First-principles data

LaFe2Ga2C [P4/mmm] by r2SCAN → energy above the convex hull 174 meV per atom, cohesive energy of the solid 4.66 eV/atom, total density of states (TDOS) at E_F 0.42 per eV per atom, unrenormalized Sommerfeld coefficient γ_0 5.88 mJ/(mol K²), theoretical density 7.28 g cm⁻³
In2NiBiO6 [R3] by r2SCAN+U → isochoric molar heat capacity at 50 K 36 J/(mol K), isochoric molar heat capacity at 100 K 94 J/(mol K), isochoric molar heat capacity at 200 K 172 J/(mol K), isochoric molar heat capacity at 298 K 207 J/(mol K), isochoric molar heat capacity at 600 K 237 J/(mol K), isochoric molar heat capacity at 1000 K 245 J/(mol K)
Li5Ni [P-62m], on the lattice of Li5Pd by PBEsol+DMFT → electronic specific heat coefficient 6.606 mJ/(mol K²)
CoMnB2 [Pmc21], under 2 GPa pressure by PBEsol+DMFT → electronic specific heat coefficient 16.512 mJ/(mol K²)
Cu4Ti5B8 [Immm] by r2SCAN, quasi-harmonic to first order, at constant pressure, with the electrons' part, if any → heat capacity at constant pressure at 300 K (r2SCAN) 301 J/(mol K)
V2SnC [R-3m] by r2SCAN → energy above the convex hull 58 meV per atom, cohesive energy of the solid 5.43 eV/atom, total density of states (TDOS) at E_F 0.61 per eV per atom, unrenormalized Sommerfeld coefficient γ_0 5.76 mJ/(mol K²), theoretical density 7.01 g cm⁻³, DFT+SOC formation energy -0.371 eV/atom
YSc4N5 [I4/m] by r2SCAN → entropy at 298.15 K 166.4 J/(mol K)
CoRh4 [R-3m], (10-11) face, film thickness 4.6 Å by PBEsol+DMFT → electronic specific heat coefficient 56.30 mJ/(mol K²)
Cu2Al2SeS3 [C2] by r2SCAN → K(T = 0 K) 82 GPa, K(T = 300 K) 80 GPa, isobaric heat capacity at 300 K 177.6 J/(mol K), specific heat (300 K) 0.498 kJ/(kg K)
hexagonal gadolinium(III) oxide (Gd2O3) [P-3m1] by r2SCAN → phonon entropy S_ph(50 K) 11.0 J/(mol K), phonon entropy S_ph(100 K) 36.0 J/(mol K), phonon entropy S_ph(200 K) 84.0 J/(mol K), phonon entropy S_ph(298 K) 122.5 J/(mol K), phonon entropy S_ph(600 K) 201.0 J/(mol K), phonon entropy S_ph(1000 K) 263.0 J/(mol K) [lab value: Gd2O3 (phase not stated): standard entropy 36 cal/(mol K) (298.15 K, includes estimated entropy below lowest measured temperature, cryogenic calorimetry)]
Pt7Li [Fm-3m] by r2SCAN → energy above the convex hull 0.0 meV per atom, cohesive energy of the solid 5.44 eV/atom, total density of states (TDOS) at E_F 1.09 per eV per atom, unrenormalized Sommerfeld coefficient γ_0 20.64 mJ/(mol K²), theoretical density 19.25 g cm⁻³, DFT+SOC formation energy -0.262 eV/atom
La8P3NSe4 [R-3m] by r2SCAN+rVV10 → energy above the convex hull 45 meV per atom, cohesive energy of the solid 5.79 eV/atom, total density of states (TDOS) at E_F 0.36 per eV per atom, unrenormalized Sommerfeld coefficient γ_0 13.4 mJ/(mol K²), theoretical density 5.97 g cm⁻³
ZnMn4O8 [R-3m] by r2SCAN → energy above the convex hull 101 meV per atom, cohesive energy of the solid 4.75 eV/atom, total density of states (TDOS) at E_F 0.17 per eV per atom, unrenormalized Sommerfeld coefficient γ_0 5.1 mJ/(mol K²), theoretical density 4.77 g cm⁻³
amorphous As38Se37Te25 by r2SCAN+rVV10 (remark: a learned potential made the glass) → S_vib(300 K) 5.33 k_B per atom, zero point energy E_ZP 23.6 meV per atom
W4SiB [P4/mcc] by r2SCAN → energy above the convex hull 40 meV per atom, cohesive energy of the solid 7.30 eV/atom, total density of states (TDOS) at E_F 0.48 per eV per atom, unrenormalized Sommerfeld coefficient γ_0 6.72 mJ/(mol K²), theoretical density 16.08 g cm⁻³, DFT+SOC formation energy -0.167 eV/atom
CuLi3O3 [P42/mnm] by r2SCAN → phonon entropy S_ph(50 K) 4.2 J/(mol K), phonon entropy S_ph(100 K) 19.6 J/(mol K), phonon entropy S_ph(200 K) 63.0 J/(mol K), phonon entropy S_ph(298 K) 105.7 J/(mol K), phonon entropy S_ph(600 K) 206.5 J/(mol K), phonon entropy S_ph(1000 K) 291.2 J/(mol K)